Simulation summary

compound	symmetry	method	remark	result
tetragonal sodium calcium antimonide (Na2CaSb2)	P42/mnm, #136	r2SCAN+rVV10	-	magnetic moment 0.00 μB/formula unit
Ca4TeS3	Pm-3m	HSE06 hybrid DFT	-	magnetic moment per formula unit 0.00 μB
ThAsO	P4/nmm	GGA-PBE	-	total magnetic moment 0.00 μB per formula unit
tetragonal lanthanum platinum arsenide (LaPtAs)	I41md, #109	r2SCAN+rVV10	-	magnetic moment 0.00 μB per formula unit
monoclinic rhodium chromium arsenide (Rh3CrAs4)	Pm, #6	HSE06 hybrid DFT	other calculations of this phase find no net moment	magnetic moment 1.99 μB/formula unit
rhombohedral vanadium ruthenium oxide (VRuO3)	R3c, #161	WC	another spin order may be lower	total spin moment 0.99 μB/formula unit
hexagonal ytterbium silver germanide (YbAgGe)	P-62m, #189	revPBE+D3	-	net moment 0.00 μB/formula unit
monoclinic potassium uranium hafnium telluride (K2U2HfTe6)	C2/m, #12	r2SCAN+rVV10	-	total moment μ_tot 6.00 μB per formula unit
K2CuNbS4	Fddd	r2SCAN+rVV10	-	magnetic moment per formula unit 0.00 μB
monoclinic gallium vanadium oxide (Ga2V3O8)	C2/c, #15	r2SCAN+U	the magnetic order is undecided	net magnetic moment 1.00 μB per formula unit
tetragonal CdGaHgNaPo4	I-4, #82	HSE06+D3	-	total moment μ_tot 0.00 μB per formula unit
triclinic As6Mg2SSi3Zn2	P1, #1	r2SCANh	-	total magnetic moment 0.00 μB/formula unit
rhombohedral thulium bismuth telluride (TmBiTe3)	R3m, #160	r2SCAN+D4	4f moments left out	total spin moment 0.00 μB/formula unit
cubic intermetallic Ta2NiRu	Fm-3m, #225	r2SCAN meta-GGA	-	total moment μ_tot 0.00 μB per formula unit
trigonal intermetallic CoAgCu2	P3m1, #156	DFT-LDA	another spin order may be lower	total magnetic moment 1.62 μB/formula unit
trigonal calcium iodide	P-3m1, #164	rev-vdW-DF2	-	net magnetic moment per f.u. 0.00 Bohr magnetons
monoclinic potassium niobium oxide (K5NbO5)	C2/c, #15	r2SCAN meta-GGA	-	magnetic moment per formula unit 0.00 μB
hexagonal lithium borocarbide	P63/mmc, #194	r2SCAN+rVV10	-	total magnetic moment 0.00 μB per formula unit
hexagonal Fe2IP	P-6m2, #187	HSEsol	another spin order may be lower	magnetic moment 7.26 μB per formula unit
tetragonal cesium difluorophosphate	I41md, #109	r2SCAN+rVV10	-	net moment 0.00 μB/formula unit
trigonal thallium lead selenide (Tl2PbSe2)	P-3m1, #164	HSE06+D3	-	total magnetic moment 0.00 μB/formula unit
monoclinic zirconium titanium selenide (ZrTiSe4)	P2/m, #10	optB86b-vdW	-	net moment per formula unit 0.00 μB
BaEu2Ti2O7	I4/mmm	r2SCAN meta-GGA	-	net moment per formula unit 0.00 μB
tetragonal intermetallic Fe3Pt	P4/mbm, #127	r2SCAN meta-GGA	-	net moment per formula unit 9.31 μB
monoclinic BaMn3O14P4	P21/c, #14	r2SCAN+U	-	total spin moment per formula unit 5.00 μB
monoclinic lithium peroxide	P21/c, #14	r2SCAN meta-GGA	-	magnetic moment 0.00 μB per formula unit
triclinic titanium monoxide	P1, #1	r2SCAN+U	-	total magnetic moment per formula unit 0.29 μB
CdV2B2O7	R-3c	r2SCAN meta-GGA	-	magnetic moment per formula unit 0.00 μB
Ag5Cr2Ni5O12	C2	PBE+U	another spin order may be lower	total magnetic moment 7.0 μB/formula unit
tetragonal strontium bismuth arsenide (Sr8Bi5As)	I-4, #82	GGA-PBEsol	-	total magnetic moment per formula unit 0.00 μB
monoclinic sodium beryllium titanium oxide (Na2BeTiO4)	Pc, #7	r2SCAN meta-GGA	-	total spin moment 0.00 μB/formula unit
cubic intermetallic FePtPdCu	F-43m, #216	r2SCAN+rVV10	another spin order may be lower	net magnetic moment per f.u. 3.91 Bohr magnetons